First-principles data

compound, symmetry, theory, modulus of the chlorine nuclear quadrupole coupling e²Qq/h [MHz], highest-frequency Cl NQR line [MHz]
AgZnScCl6, P-31c, r²SCAN, 16.8, 8.58